{"formula": "La16CuNi7O32", "sg": "P-1, #2", "case": "(1 -1 0) surface plane, on: anion", "xc": "r2SCAN+U", "adsorption energy of atomic hydrogen on a surface anion [eV]": -1.14}
{"formula": "Zr2Ni2Rh", "sg": "P4/mbm, #127", "xc": "r2SCAN", "real part of the dielectric constant at a wavelength of 633 nm": -1.8, "ε″(633 nm)": 18}
{"formula": "SrLaAgTe3", "sg": "C2/m, #12", "xc": "r2SCAN+rVV10", "ΔE_hull [meV per atom]": 62, "crystal binding energy relative to isolated atoms [eV/atom]": 4.25, "calculated density [g/cc]": 5.94, "formation enthalpy with spin-orbit coupling [eV/atom]": -1.431}
{"formula": "Li4PaNp3S8", "sg": "R-3m, #166", "xc": "r2SCAN", "DOS at EF with SOC [per eV per atom]": 0.27}
{"formula": "TiTa4Cr5", "sg": "P4/mmm, #123", "xc": "LDA", "density of states within about 0.2 eV of the Fermi energy [states/eV per atom]": 1.259}
{"formula": "AgZnCr4Se8", "sg": "F-43m", "case": "neutral Ag vacancy, Ag-rich", "xc": "r2SCAN", "energy of formation with atoms fixed at their unrelaxed positions [eV]": 1.05, "ΔM_tot [Bohr magnetons]": -1}
{"formula": "WC-type MoC", "case": "neutral molybdenum monovacancy, μ_Mo at the Mo-rich limit", "xc": "r2SCAN", "formation energy E_f [eV]": 6.00}
{"formula": "Rb2CuHCl6", "sg": "I4/mmm, #139", "xc": "HSE06", "calculated Eg^dir [eV]": 1.81, "calculated band-gap energy (incl. SOC) [eV]": 1.78}
{"formula": "P-3m1 BaMg2Sb2(0001) on R-3m KDyS2(0001)", "xc": "r2SCAN+rVV10 with HSE06 band edges", "remark": "4f levels left out", "barrier height for holes going from the film to the substrate [eV]": -0.572, "barrier height for electrons going from the substrate to the film [eV]": -2.57}
{"formula": "Ru2NiPt8Au", "sg": "Pmm2", "case": "2 + 2 superlattice", "xc": "HSE06", "density of states within about 0.4 eV of the Fermi energy [states/eV per atom]": 0.558, "spin polarization near the Fermi level [%]": -14.46, "largest single-site spin moment (m_max) [Bohr magnetons]": 2.437}
{"formula": "zinc-blende MgSe", "sg": "F-43m", "xc": "r2SCAN+rVV10", "mean atomic volume [Å³ per atom]": 26.0}
{"formula": "Mg2ZnO3", "sg": "P3m1, #156", "xc": "PBEsol", "mean atomic volume [Å³ per atom]": 11.9}